Simulation summary

| compound | space group | case | method | remark | result |
|---|---|---|---|---|---|
| Mn3Zn | #59 | - | r²SCAN | - | shear modulus of elasticity 56 GPa; modulus of elasticity 137 GPa |
| gamma-TaON | - | Co substituting for Ta (CoTa), Wyckoff position 4i (0.19, 0, 0.8) | HSE06 | - | (-2/-3) defect level above the top of the valence band 1.42 eV; (-2/-3) defect level below the bottom of the conduction band 1.96 eV |
| TlHF2 | R-3m | - | HSE06+BSE | - | E_b^exc of the direct-exciton ground state 1.041 eV; energy of the lowest optically active exciton 4.488 eV; refractive index n at 589 nm with electron-hole interaction 1.817 |
| HfRhIr | P63/mmc | - | r²SCAN | - | worst-axis resistivity scaling figure of merit ρ_0 × λ 17.6 ×10⁻¹⁶ Ω m² |
| NiCoF4 | Cmmm | at 300 K | r²SCAN+U | - | median MFP of heat-carrying phonons 19 nm; median group velocity v_g of the heat carriers 3.0 km/s; median lifetime of heat-carrying phonons 5.5 ps |
| Sc3Ni8Ga | #160 | - | r²SCAN | - | ε_2^inter(3 eV) 13; ε_2^inter(5 eV) 9.0 |
| SrBi | #194 | - | r²SCAN+rVV10 | - | Bi 6s orbital occupancy per atom 1.8; bismuth 6s band centre (filled states only, Fermi level at zero) -10.06 eV; Bi 6p orbital occupancy per atom 4.4; bismuth 6p band centre (filled states only, Fermi level at zero) -1.40 eV |
| SrCaMgAs2 | Cmc21 | at 300 K | r²SCAN+rVV10 | - | force from third-order IFCs as % of that from second-order IFCs at classical thermal displacements 17; four-phonon share of heat-carrying phonon scattering in per cent 8; wave-like tunneling share of κ_L in percent 5 |
| B-Ta2O5 | - | Ti in an interstitial position (Ti_i), under the most favorable growth conditions for the defect | r²SCAN with HSE06 band edges | - | defect formation energy E^f for a mid-gap Fermi level -4.31 eV |
| Ba2VO(PO4)2 | #15 | calculated at 300 K | r²SCAN+U | - | force from third-order IFCs as % of that from second-order IFCs at classical thermal displacements 14; four-phonon share of heat-carrying phonon scattering in per cent 19; wave-like tunneling share of κ_L in percent 28 |
| Ba2WO3F4 | #9 | - | r²SCAN | - | elastic tensor component C46 2.3 GPa |
| (10-11)-oriented Ta7Cr6 surface | #166 | film thickness 4.2 Å | PBEsol | - | D(E) averaged from about 0.2 eV below to about 0.2 eV above E_F 1.383 states/eV per atom |
| CuBeGaSe3 | Cm | Ga vacancy | HSE06 | - | (-2/-3) defect level above the top of the valence band 1.19 eV; (-2/-3) defect level below the bottom of the conduction band 0.60 eV |
| monoclinic HfO2 | - | S-Mg pair (SO–MgHf) | HSE06 | Mg_Hf–S_O(+4) may not be converged | total magnetic moment in charge state +4 0 Bohr magnetons |
| Sc5Ga3Al | #193 | - | r²SCAN | - | Sc 3d orbital occupancy per atom 1.9; scandium 3d band centre (filled states only, Fermi level at zero) -1.55 eV; Ga 4s orbital occupancy per atom 1.3; gallium 4s band centre (filled states only, Fermi level at zero) -6.40 eV; Ga 4p orbital occupancy per atom 2.6; gallium 4p band centre (filled states only, Fermi level at zero) -1.99 eV |
| Co3Ga2Ge | #65 | shear strain of +3.6% between the [100] and [001] directions | HSE06 | - | calculated electronic band gap 0.00 eV |